Laboratory data

compound & method & conventional cell volume \\
\hline
EuNi2Ge2 (CeAl2Ga2 type, I4/mmm, 10 atoms per cell) & experiment & 173 Å³, or 17.30 Å³ per atom \\